Computed values

formula  symmetry  method  result
Ba6PtRh  Amm2, #38  r²SCAN+rVV10  volume 42.8 Å^3/atom
Ba2H6NiO6  P2_1/c, #14  r²SCAN+U  B/G 2.34; longitudinal elastic wave velocity (vl) 3.88 km/s; shear-wave speed cs 2.03 km/s; mean sound speed 2.27 km/s; θ_Debye 308 K; κL,min 0.92 W m-1 K-1